r2SCAN meta-GGA predicts that orthorhombic Nb₂O(PO₄)₂ (space group No. 64) has an electrons per atom (filled shells, Nb 4d) of 2.8, a band centre from the valence band top (filled shells, Nb 4d) of -5.14 eV, an electrons per atom (filled shells, P 3p) of 1.0, a band centre from the valence band top (filled shells, P 3p) of -8.63 eV, an electrons per atom (filled shells, O 2p) of 4.9 and a band centre from the valence band top (filled shells, O 2p) of -6.31 eV.

r2SCAN+rVV10 gives Rh(SH)S (space group R3m) an electrons per atom (filled shells, Rh 4d) of 7.8, a band centre from the valence band top (filled shells, Rh 4d) of -2.65 eV, an electrons per atom (filled shells, H 1s) of 0.6, a band centre from the valence band top (filled shells, H 1s) of -6.19 eV, an electrons per atom (filled shells, S 3p) of 4.4 and a band centre from the valence band top (filled shells, S 3p) of -3.73 eV.

r2SCAN meta-GGA predicts that tetragonal LiCu₃Br₄ (space group No. 121) has an electrons per atom (filled shells, Cu 3d) of 9.9, a band centre from the valence band top (filled shells, Cu 3d) of -1.08 eV, an electrons per atom (filled shells, Br 4p) of 5.6 and a band centre from the valence band top (filled shells, Br 4p) of -4.47 eV.

r2SCAN meta-GGA predicts that tetragonal ordered Hf₀.₅Zr₀.₅Co (space group No. 123) has an electrons per atom (filled shells, Hf 5d) of 3.2, a band centre from the Fermi level (filled shells, Hf 5d) of -2.52 eV, an electrons per atom (filled shells, Zr 4d) of 3.2, a band centre from the Fermi level (filled shells, Zr 4d) of -2.52 eV, an electrons per atom (filled shells, Co 3d) of 7.7 and a band centre from the Fermi level (filled shells, Co 3d) of -2.49 eV.

r2SCAN meta-GGA predicts that spinel cadmium indate (space group No. 227) has an electrons per atom (filled shells, O 2p) of 5.0 and a band centre from the valence band top (filled shells, O 2p) of -1.72 eV.

r2SCAN+rVV10 predicts that triclinic C₁₄H₁₆CuN₄O₅ (space group No. 2) has an electrons per atom (filled shells, C 2p) of 2.5, a band centre from the valence band top (filled shells, C 2p) of -5.71 eV, an electrons per atom (filled shells, O 2p) of 4.6 and a band centre from the valence band top (filled shells, O 2p) of -4.49 eV.

r2SCAN meta-GGA predicts that tetragonal Ba₂MgAg₄Ga₃ (space group No. 115) has an electrons per atom (filled shells, Ga 4p) of 2.8 and a band centre from the Fermi level (filled shells, Ga 4p) of -2.02 eV.

r2SCAN meta-GGA gives monoclinic KCuMnS₃ (space group No. 11) an electrons per atom (filled shells, S 3p) of 4.8 and a band centre from the Fermi level (filled shells, S 3p) of -3.57 eV.